Simulation summary

Within BEEF-vdW, ordered In₀.₅Al₀.₅P (space group P4̄m2) is found to have a volume of the unit cell of 94.14 Å³ and a number of atoms in the cell of 4. Within GGA-PBEsol, CrVP₂ (space group P3̄m1) is found to have a volume of the unit cell of 49.65 Å³ and a number of atoms in the cell of 4.